We ran r²SCAN on GeSnTe2 (P4/mmm) and found that its cell volume V is 118.1 Å³ and its number of formula units Z is 1.